Task: estimate the PBEsol result for MgCuVO4 (Cmcm, No. 63).
Answer: unit cell volume 304.9 Å³ and number of formula units Z 4

Q: What does r2SCAN give for Mo15N16 (Cm, No. 8)?
A: The conventional cell volume is 634.3 Å³ and the number of formula units Z is 2.

Q: What does r2SCAN+rVV10 give for Ba2MnSe3 (Pnma, No. 62)?
A: The volume of the unit cell (Z = 4) is 720.5 Å³.

Q: What does PBEsol give for SrCd2Ge2 (I4/mmm, No. 139)?
A: The conventional cell volume (Z = 2) is 232.4 Å³ and the volume per atom is 23.24 Å³.

Task: estimate the r2SCAN result for BeCN2 (Cc, No. 9).
Answer: conventional cell volume 228.8 Å³ and number of atoms in the cell 32

Task: estimate the LDA result for Heusler TiCu2Al.
Answer: unit cell volume 204.5 Å³ and number of formula units Z 4

Q: What does r2SCAN give for Na3Ag(NO3)4 (R32)?
A: The volume of the conventional unit cell (hexagonal axes) is 759.6 Å³ and the number of formula units Z is 3.

Task: estimate the BEEF-vdW result for Rb3Sb2Br9 (P-3m1).
Answer: cell volume V (Z = 1) 560.0 Å³ and volume per atom 40.00 Å³

Q: What does PET-OMat-S (machine-learned potential) give for MoReIrGe (F-43m)?
A: The conventional cell volume is 242.8 Å³, the number of formula units Z is 4 and the volume per atom is 15.17 Å³.

Q: What does PBEsol give for BAl3As4 (Amm2, No. 38)?
A: The volume of the conventional unit cell is 328.1 Å³, the number of formula units Z is 2 and the volume per atom is 20.51 Å³.

Task: estimate the r2SCAN result for Au5In2Ga (P1).
Answer: cell volume V (Z = 1) 156.6 Å³ and volume per atom 19.57 Å³

Task: estimate the r2SCAN result for HfZr3N2 (Amm2, No. 38).
Answer: unit cell volume 191.3 Å³ and number of formula units Z 2